Calculated properties

crystal & symmetry & system & functional & remark & result \\
\hline
gadolinium lutetium oxide (Gd$_{3}$Lu$_{13}$O$_{24}$) & C2 & - & r²SCAN and HSE06 & - & maximum longitudinal piezoelectric coefficient e$_{33}$* 0.08 C m⁻²; maximum d$_{33}$ over all directions 0.4 pC/N; maximum piezoelectric strain constant in shear 0.8 pC/N; absolute value of the hydrostatic piezoelectric charge coefficient 0.2 pC/N; maximum longitudinal piezoelectric voltage coefficient 3.7 mV m/N; (k_t²)_max 0.0 % \\
Pd21Sn2P6 & Fm-3m & - & r2SCAN & - & bare intraband plasma frequency ħω_p 1.62 eV; lowest plasmon energy ħω_pl 16.61 eV; plasmonic quality factor −ε$_{1}$/ε$_{2}$ at 633 nm 0.24; solar-weighted absorptance of an optically thick sample 40 %; visible light transmission (VLT) through a 10 nm film 28 %; average interband contribution to Im(ε) in the 800–2500 nm range 57 \\
Sc$_{6}$Te$_{3}$Se$_{2}$S & C2/m & - & r2SCAN & - & number of electrons in occupied 3d states per Sc atom 2.0; Sc 3d-band center vs. E$_{F}$ (occupied states) -2.74 eV; number of electrons in occupied 5s states per Te atom 1.7; Te 5s-band center vs. E$_{F}$ (occupied states) -12.40 eV; number of electrons in occupied 5p states per Te atom 4.7; Te 5p-band center vs. E$_{F}$ (occupied states) -3.98 eV \\
lithium strontium cerium fluoride (Li$_{2}$SrCeF$_{8}$) & I$\bar{4}$ & - & r2SCAN & - & elastic modulus c$_{16}$ 10.3 GPa \\
Pr-Mg-Pt compound PrMgPt & P$\bar{6}$2m & - & r2SCAN & - & formation energy from the elements -0.93 eV atom⁻¹ \\
IGZO & P2/m & pair made of a N substitutional on O and a Zn monovacancy (NO–VZn), an ordered alloy & HSE06 & the host may rearrange around N_O–v_Zn(+5); N_O–v_Zn(+5) may not be converged; N_O–v_Zn can rearrange into a lower defect; N_O(+4) may not be converged; the host may rearrange around v_Zn(+1); a lower state of v_Zn(+1) may be missing & binding energy of the complex for N$_{\mathrm{O}}^{+4}$ + V$_{\mathrm{Zn}}^{+1}$ → (N$_{\mathrm{O}}$-V$_{\mathrm{Zn}}$)$^{+5}$ (positive if bound) 3.53 eV \\
difluorochloronium tetrafluoroborate & P2$_{1}$/c & - & r²SCAN+rVV10 & - & elastic modulus c$_{44}$ 11.4 GPa; elastic modulus c$_{55}$ 5.6 GPa; elastic modulus c$_{66}$ 13.2 GPa; elastic modulus c$_{15}$ 0.3 GPa; elastic modulus c$_{25}$ 2.8 GPa; elastic modulus c$_{35}$ -0.3 GPa \\
neodymium rhenium oxide (Nd$_{3}$ReO$_{7}$) & Cmcm & (110) slab, outermost layer 2 O, subsurface O, from the bulk band edges & HSE06 & 4f levels left out & surface ionization energy 4.93 eV \\
Y-Ni-Ga compound YNiGa$_{3}$ & Pnma & (212) slab & r2SCAN & - & O adsorption energy (r2SCAN) -2.21 eV; C adsorption energy (r2SCAN) 1.89 eV; r2SCAN adsorption energy of C relative to that of O 4.10 eV \\
Sr-Pd-Bi compound SrPd$_{4}$Bi$_{2}$ & P4$_{2}$/mnm & - & r2SCAN & - & electronic density of states N(E$_{F}$) with SO coupling 0.45 per eV per atom \\
Zn$_{2}$FeSbO$_{6}$ & R3 & - & r²SCAN+U & - & elastic modulus c$_{15}$ 3.0 GPa \\
Ca-Mn-Sn compound CaMnSn & P4/nmm & on the lattice of CaRhSn & HSE06 & - & computed band-gap energy 0.00 eV \\
Y-Cu-Sn compound YCuSn & P6$_{3}$mc & on the lattice of ZrCuSn & PBEsol & - & lowest zone-centre optic mode frequency (negative when imaginary) 124.0 cm⁻¹ \\
SbSeCl & R$\bar{3}$m & atomically thin sheet, 3 layers & rVV10 & - & cleavage energy 0.32 J/m² \\
Li-Sr-Ca compound LiSrCa$_{2}$ & P4mm & - & r2SCAN & - & compression modulus 15 GPa \\
cobalt palladium hafnium germanide (Co$_{5}$PdHfGe$_{4}$) & Amm2 & - & HSE06 & - & density of states within about 0.4 eV of the Fermi energy 0.390 states/eV per atom; ΔE$_{mix}$ vs. P$\bar{6}$m2 Co$_{6}$HfGe$_{4}$ and P$\bar{6}$m2 Pd$_{6}$HfGe$_{4}$ 44.97 meV per atom \\
Sc6GeS3 & P21/m & (10-3) surface & r2SCAN & - & surface energy σ 1.13 J/m² \\
Pd(001) on Si-ended La2SiO5(010) (X1 oxyorthosilicate structure) & - & - & r²SCAN+rVV10 & - & metal–substrate distance 1.84 Å \\
ordered Cs$_{0.4}$Rb$_{0.6}$F & C2/m & - & r2SCAN & - & m$_{e}$*[010] 0.48 m₀; effective electron mass at 2° to the c direction 0.51 m₀; electron effective mass m* along a direction tilted 2° from the reciprocal axis a* 0.53 m₀ \\
Mo$_{6}$SbS$_{8}$ & R$\bar{3}$ & - & r2SCAN & - & elastic modulus c$_{15}$ 6.6 GPa \\
tungsten nickel nitride (W$_{3}$Ni$_{2}$N) & P4$_{1}$32 & - & r²SCAN, from the Fermi surface & - & average plasma frequency ω$_{p}$ 1.58 eV \\
SrPb2NdGaTi3O12 & P21 & - & r2SCAN & - & atomic volume 12.0 Å^3/atom \\
cerium copper scandium sulfide (Ce$_{2}$CuScS$_{5}$) & Cmc2$_{1}$ & - & r2SCAN & - & net spin moment 0.11 μB/atom \\
rubidium rhenium selenide (Rb$_{2}$Re$_{3}$Se$_{6}$) & C2/c & - & r²SCAN+rVV10 & - & effective electron mass at 6° to the c direction 0.92 m₀; electron effective mass m* along a direction tilted 6° from the reciprocal axis a* 2.8 m₀; m$_{e}$*[010] 8.6 m₀ \\
LiAg2Bi3S6 & C2/m & - & r2SCAN & - & nearest-neighbour bond length d(Li–S) 2.72 Å; nearest-neighbour bond length d(Ag–S) 2.76 Å; nearest-neighbour bond length d(Bi–S) 2.76 Å \\
EuAl$_{3}$CmO$_{7}$ & Cmm2 & - & r2SCAN & - & number of electrons in occupied 5d states per Eu atom 0.8; Eu 5d-band center vs. E$_{F}$ (occupied states) -6.56 eV; number of electrons in occupied 4f states per Eu atom 6.9; number of electrons in occupied 3p states per Al atom 0.7; Al 3p-band center vs. E$_{F}$ (occupied states) -7.63 eV \\
YMoSe3 & P4/mmm & - & r²SCAN+rVV10 & - & net spin moment 0.00 μB/atom \\
rubidium yttrium scandium sulfide (Rb$_{4}$Y$_{3}$ScS$_{8}$) & R$\bar{3}$m & - & HSE06 & - & computed band-gap energy 3.07 eV \\
MgSe2O5 & Pbcn & interstitial Mg & r²SCAN with HSE06 band edges & further charges may be stable & zero-phonon line for electron capture in charge state +1 2.36 eV; reorganization energy for electron capture by the q = +1 defect 1.25 eV; mean phonon energy ħω for electron capture at q = +1 56 meV; Huang–Rhys factor S (lower bound, electron capture, q = +1) 22.3; classical CC-diagram barrier to nonradiative electron trapping by a defect of charge +1 0.25 eV; luminescence peak if a centre of charge +1 captures an electron radiatively 1.11 eV \\
1L-Mo$_{0.75}$W$_{0.25}$S$_{2}$/1L-PtSe$_{2}$ & - & - & r²SCAN+rVV10 with HSE06 band edges & - & electron barrier from PtSe$_{2}$ into Mo$_{0.75}$W$_{0.25}$S$_{2}$ 0.070 eV \\
(001)-oriented ordered CdSnSb$_{0.5}$P$_{1.5}$ surface & C2 & outermost layer a half layer of Sb, subsurface Cd, from the bulk band edges & r²SCAN+rVV10 & - & E$_{vac}$ − E$_{CBM}$ 4.17 eV \\
(001)-oriented TcSbO$_{2}$F$_{8}$ surface & P2$_{1}$/c & outermost layer a half layer of F, subsurface a half layer of F, O, F and TcF$_{2}$ & r²SCAN+rVV10 & - & surface energy σ 0.14 J/m² \\